* C10H8N2 [P21/c]: r²SCAN+rVV10 hole mass 3° off the a-axis 1.9 m_0, hole mass 3° off the ab-plane normal 12 m_0, mh* along b 19 m_0
* YAuOTe [P4/nmm, tetragonal]: DFT-r2SCAN mh* (ab plane) 0.36 m_0, hole effective mass along the c axis 1.6 m_0
* KPb2(CO3)2F [P63/mmc]: r²SCAN+rVV10 mh* (ab plane) 0.84 m_0, hole effective mass along the c axis 2.3 m_0
* TlHP2O6 [P-1]: DFT-r2SCAN mh* (6° from b) 1.7 m_0, hole mass 6° off the a-axis 2.8 m_0, hole mass 4° off the ab-plane normal 19 m_0
* C4H6CuO5 [Pmn2_1, orthorhombic]: r²SCAN+rVV10 hole effective mass along the c axis 9.7 m_0, hole effective mass along the a axis 21 m_0, mh* along b 30 m_0
* CsReH2Cl8 [P-1, triclinic]: r²SCAN+rVV10 mh* (2° from b) 3.4 m_0, hole mass 11° off the a-axis 14 m_0
* tetragonal calcium titanium trioxide perovskite: DFT-r2SCAN mh* (ab plane) 3.2 m_0, hole effective mass along the c axis 1.3 m_0
* C6H5O3N [P21/m]: r²SCAN+rVV10 mh* along b 2.1 m_0, mh* (4° from a*) 2.9 m_0, hole effective mass mh* at 4° from [001] 6.2 m_0
* Sr3Y2BiCu3FeO12 [Amm2]: r²SCAN+U hole effective mass along the a axis 0.45 m_0, mh* along b 0.46 m_0
* Na2Sc2HfSe6 [C2/m, monoclinic]: r²SCAN+rVV10 hole effective mass along the a axis 0.36 m_0, mh* along b 0.36 m_0, hole effective mass mh* normal to the (001) plane 6.9 m_0
* Na3LiTi2F12 [P-421c]: DFT-r2SCAN mh* (ab plane) 32 m_0
* CaMgZnF6 [P-31c, trigonal]: DFT-r2SCAN mh* (ab plane) 17 m_0, hole effective mass along the c axis 35 m_0
* SrY2Se4 [Pnma, orthorhombic]: r²SCAN+rVV10 hole effective mass along the a axis 0.36 m_0, hole effective mass along the c axis 1.3 m_0, mh* along b 2.1 m_0
* Rb2KTlI4 [P2/m, monoclinic]: r²SCAN+rVV10 hole mass 6° off the ab-plane normal 2.7 m_0, mh* along b 3.9 m_0, hole mass 6° off the a-axis 6.4 m_0
* Rb2ZnU3S8 [R3m, rhombohedral]: r²SCAN+rVV10 mh* (ab plane) 27 m_0
* Na3LaU2Se6 [C2/m, monoclinic]: r²SCAN+rVV10 hole effective mass along the a axis 1.7 m_0, mh* along b 1.8 m_0, hole effective mass mh* normal to the (001) plane 40 m_0
* NpHBr2 [P6_3/mmc, hexagonal]: r²SCAN+rVV10 mh* (ab plane) 11 m_0
* hafnium pentatelluride [Cm, monoclinic]: r²SCAN+rVV10 hole mass 2° off the a-axis 0.16 m_0, mh* along b 0.40 m_0, hole mass 2° off the ab-plane normal 4.1 m_0
* C20H13I [R-3, rhombohedral]: r²SCAN+rVV10 mh* (ab plane) 3.3 m_0
* C6H5Cl2N [P2_1/c, monoclinic]: r²SCAN+rVV10 mh* along b 10 m_0, hole effective mass mh* at 4° from [001] 18 m_0
* RbCrOsO6 [P312, trigonal]: DFT-r2SCAN mh* (ab plane) 2.0 m_0
* Ba3Ga2Te6 [C2/c, monoclinic]: r²SCAN+rVV10 hole mass 8° off the ab-plane normal 0.39 m_0, mh* along b 1.2 m_0, hole mass 8° off the a-axis 1.4 m_0
* Hg3SbI3 [Pm, monoclinic]: r²SCAN+rVV10 mh* along b 0.073 m_0, hole effective mass mh* at 5° from [001] 1.1 m_0, mh* (5° from a*) 4.7 m_0
* C13H12ClN3O4 [C2/c, monoclinic]: r²SCAN+rVV10 hole effective mass along the c axis 1.4 m_0
* SrSnN2 [I-42d, tetragonal]: DFT-r2SCAN mh* (ab plane) 2.6 m_0, hole effective mass along the c axis 0.45 m_0
* Nd3CoAlS7 [P6_3, hexagonal]: DFT-r2SCAN mh* (ab plane) 17 m_0, hole effective mass along the c axis 2.8 m_0
* ZnV2O4 [Cm, monoclinic]: r²SCAN+U hole effective mass along the a axis 4.2 m_0, mh* along b 5.9 m_0
* Pu2OSeBr2 [Pmc21]: r²SCAN+rVV10 hole effective mass along the a axis 6.3 m_0, hole effective mass along the c axis 16 m_0
* ZnSn2F6 [P2_1/c, monoclinic]: DFT-r2SCAN hole mass 5° off the ab-plane normal 1.1 m_0, mh* along b 4.1 m_0, hole mass 5° off the a-axis 8.5 m_0
* Pb4O2SBr2 [C2/m, monoclinic]: r²SCAN+rVV10 mh* along b 0.69 m_0, hole effective mass mh* at 3° from [001] 1.3 m_0, mh* (3° from a*) 5.1 m_0
* SrYb4Si5O17 [P21/m]: DFT-r2SCAN hole effective mass along the c axis 6.9 m_0
* TlAgMnI4 [I-4, tetragonal]: r²SCAN+U+rVV10 mh* (ab plane) 3.1 m_0, hole effective mass along the c axis 29 m_0